DFT results

| Compound | Symmetry | System | Theory | Remark | Result |
|---|---|---|---|---|---|
| Sc6Ge2SiSe3 | C2/m | - | r²SCAN | - | scandium 3d density of states at the Fermi energy per eV per scandium atom 0.20; germanium 4s density of states at the Fermi energy per eV per germanium atom 0.001; germanium 4p density of states at the Fermi energy per eV per germanium atom 0.15; silicon 3p density of states at the Fermi energy per eV per silicon atom 0.15; selenium 4p density of states at the Fermi energy per eV per selenium atom 0.044 |
| tetragonal Ba₂GeO₆Ti | P4/mmm | - | G0W0+BSE | - | exciton binding energy (lowest direct state) 0.585 eV; reflectance at 589 nm 15.31 %; refractive index n (λ = 589 nm) 2.285 |
| amorphous C45N26Si21H8 at 2.887 g/cm³ | - | - | r²SCAN+rVV10 | a learned potential made the glass; the alloy has partly unmixed | specific heat capacity in the harmonic approximation at 100 K 0.138 J g⁻¹ K⁻¹; specific heat capacity in the harmonic approximation at 150 K 0.288 J g⁻¹ K⁻¹; specific heat capacity in the harmonic approximation at 200 K 0.442 J g⁻¹ K⁻¹; specific heat capacity in the harmonic approximation at 250 K 0.588 J g⁻¹ K⁻¹; specific heat capacity in the harmonic approximation at room temperature 0.721 J g⁻¹ K⁻¹; specific heat capacity in the harmonic approximation at 400 K 0.939 J g⁻¹ K⁻¹ |
| orthorhombic Ca₃N₃Ta | Cmcm | (001) facet, d_slab = 10.2 Å | HISS | - | calculated E_g 1.25 eV |